Q: What does r2SCAN meta-GGA give for TiWMo₂Si₈ (space group #123)?
A: The unit cell volume is 162.2 Å³, the number of atoms in the cell is 12 and the volume per atom is 13.52 Å³.

Task: estimate the r2SCAN meta-GGA result for HgAlTlSnBr4 (space group Cm).
Answer: volume of the conventional unit cell 519.2 Å³, number of atoms in the cell 16 and volume per atom 32.45 Å³

Q: What does r2SCAN+rVV10 give for CsKBiS₂ (space group #7)?
A: The conventional cell volume is 724.0 Å³ and the number of formula units Z is 4.

Task: estimate the SCAN+rVV10 result for TaRuP (space group #216).
Answer: conventional cell volume 194.2 Å³ and number of formula units Z 4

Task: estimate the r2SCAN+rVV10 result for Pu₂SeS₂ (space group #71).
Answer: volume of the unit cell 297.4 Å³ and number of atoms in the cell 10

Task: estimate the r2SCAN+D3(BJ)-ATM+SOC result for Mo₃Mg (space group #223).
Answer: volume of the conventional unit cell (Z = 2) 125.2 Å³ and volume per atom 15.64 Å³

Q: What does DFT (PBEsol) give for MgPb₃SnS₅ (space group #160)?
A: The cell volume V (hexagonal axes) is 709.5 Å³, the number of formula units Z is 3 and the volume per atom is 23.65 Å³.

Q: What does DFT (PBEsol) give for ZnRuGa (space group #47)?
A: The cell volume (Z = 1) is 49.36 Å³.

Task: estimate the PET-OMat-S (machine-learned potential) result for MgHfHg₆ (space group #187).
Answer: volume of the conventional unit cell 177.6 Å³, number of atoms in the cell 8 and volume per atom 22.20 Å³

Task: estimate the PET-MAD-S 1.6 (machine-learned potential) result for In4PAs2Sb (space group Pm).
Answer: unit cell volume (8 atoms) 234.0 Å³

Q: What does DFT (PBEsol) give for SnSi3S8 (space group C2)?
A: The volume of the conventional unit cell is 556.1 Å³ and the number of formula units Z is 2.

Q: What does PET-OMAD-S+D3(BJ) (machine-learned potential) give for Cd₂AsI (space group #156)?
A: The volume of the conventional unit cell (Z = 1) is 124.5 Å³.

Task: estimate the DFT (PBEsol) result for In₂Si₇ (space group #162).
Answer: cell volume V (Z = 1) 157.3 Å³ and volume per atom 17.48 Å³

Q: What does rev-vdW-DF2 give for Zr2NbSe3Te3 (space group P3m1)?
A: The cell volume V is 234.4 Å³ and the number of atoms in the cell is 9.

Task: estimate the DFT (PBE) result for CdPtF6 (space group R-3).
Answer: volume of the unit cell (hexagonal axes) 325.6 Å³ and number of atoms in the cell 24

Q: What does r2SCAN meta-GGA give for Sr3Ta2O8 (space group R-3m)?
A: The conventional cell volume (hexagonal axes, 39 atoms) is 617.0 Å³.

Task: estimate the rev-vdW-DF2 result for Ga₂SbB₃As₆ (space group #156).
Answer: unit cell volume 212.4 Å³, number of formula units Z 1 and volume per atom 17.70 Å³

Q: What does DFT (PBEsol) give for manganese telluride (space group #119)?
A: The unit-cell volume is 115.6 Å³ and the number of formula units Z is 2.

Q: What does r2SCAN meta-GGA give for Ca₃IrGa₃Ge₂ (space group #189)?
A: The volume of the unit cell is 180.0 Å³ and the number of formula units Z is 1.

Q: What does r2SCAN meta-GGA give for Rb₂ReF₆ (space group #164)?
A: The unit-cell volume (9 atoms) is 148.4 Å³.

Task: estimate the DFT (PBEsol) result for Hg₃Zn₂Se₅ (space group #160).
Answer: cell volume V (hexagonal axes) 784.6 Å³, number of formula units Z 3 and volume per atom 26.15 Å³

Q: What does RPBE give for K (space group Im-3m)?
A: The volume of the unit cell is 135.2 Å³, the number of atoms in the cell is 2 and the volume per atom is 67.59 Å³.

Q: What does r2SCAN meta-GGA give for ordered GaP₀.₅As₀.₅ (space group #115)?
A: The unit-cell volume is 171.7 Å³ and the number of atoms in the cell is 8.

Q: What does r2SCAN meta-GGA give for SrPd2Cu2Si4 (space group P42mc)?
A: The unit cell volume is 292.9 Å³ and the number of formula units Z is 2.

Q: What does MACE-MPA-0 (machine-learned potential) give for Zn₄HfSn₃O₁₂ (space group #2)?
A: The unit cell volume is 229.7 Å³ and the number of formula units Z is 1.

Task: estimate the r2SCAN+rVV10 result for MgCd(BF₄)F₃ (space group #148).
Answer: cell volume (hexagonal axes) 697.8 Å³ and number of formula units Z 6

Q: What does r2SCAN+rVV10 give for Cs₃Li₂ScBr₈ (space group #164)?
A: The volume of the unit cell (Z = 1) is 486.5 Å³.

Q: What does r2SCAN meta-GGA give for Sc₄PdTe (space group #62)?
A: The volume of the unit cell is 525.6 Å³, the number of formula units Z is 4 and the volume per atom is 21.90 Å³.

Q: What does PET-OMat-S (machine-learned potential) give for HfPbSi₂O₈ (space group #119)?
A: The volume of the unit cell (24 atoms) is 277.2 Å³.

Task: estimate the r2SCAN meta-GGA result for TaPd₆Ni₂ (space group #12).
Answer: unit cell volume (Z = 2) 255.9 Å³ and volume per atom 14.22 Å³

Q: What does DFT (PBEsol) give for Ag2MgSnS4 (space group Ama2)?
A: The volume of the conventional unit cell is 743.9 Å³ and the number of formula units Z is 4.

Q: What does EAM (force field) give for TaW₅ (space group #12)?
A: The conventional cell volume is 193.6 Å³ and the number of atoms in the cell is 12.